DFT results

[PET-OMat-S (machine-learned potential)] tetragonal Ir8Ag in I4/mmm, No. 139: volume of the conventional unit cell = 274.3 Å³, number of atoms in the cell = 18
[PBEsol] tetragonal Cu3Ag in I4/mmm, No. 139: volume of the unit cell (8 atoms) = 101.7 Å³, volume per atom = 12.71 Å³
[PBE] B2 ruthenium aluminide: conventional cell volume (2 atoms) = 27.32 Å³
[r²SCAN+rVV10] orthorhombic Cd(NO3)(OH)·H2O in Pbca, No. 61: unit cell volume = 804.0 Å³, number of atoms in the cell = 80, volume per atom = 10.05 Å³